Simulation summary

orthorhombic Ru-Rh compound RuRh [No. 51] | r2SCAN | volume of the unit cell 54.38 Å³ | number of formula units Z 2 | volume per atom 13.60 Å³
Sc2PbSnO6 [P4/mmm] | r2SCAN | unit-cell volume (10 atoms) 141.1 Å³
rhombohedral magnesium indium gallium oxide MgInGaO4 [No. 160] | PBEsol | cell volume (hexagonal axes, Z = 3) 244.4 Å³
cubic La-Ag-Zn compound LaAgZn2 [No. 225] | SevenNet-l3i5 (machine-learned potential) | unit cell volume 339.4 Å³ | number of formula units Z 4
monoclinic Ag1 Li1 Mg2 O12 P2 Pd1 S1 [No. 15] | r²SCAN+rVV10 | unit cell volume (Z = 4) 876.0 Å³
trigonal Al1 As3 In3 P1 [No. 156] | PET-MAD-S 1.6 (machine-learned potential) | cell volume 210.4 Å³ | number of formula units Z 1 | volume per atom 26.30 Å³
orthorhombic barium zincate (BaZnO2) [No. 63] | r2SCAN | unit cell volume (16 atoms) 248.4 Å³
rhombohedral C1 N1 Na1 O1 [No. 160] | MACE-MPA-0 (machine-learned potential) | unit-cell volume (hexagonal axes) 180.6 Å³ | number of atoms in the cell 12